{"compound": "CdTiTeO₆", "space_group": "P-31m, No. 162", "method": "TM", "remark": "doubtful: it includes the strain energy of another functional's geometry", "relative energy vs. P312 ordering [meV/atom]": 198.0}
{"compound": "KNiRhCl₆", "space_group": "P-31c, No. 163", "method": "DFT-HSE06", "remark": "doubtful: it includes the strain energy of another functional's geometry", "relative energy vs. P312 ordering [meV/atom]": -0.159}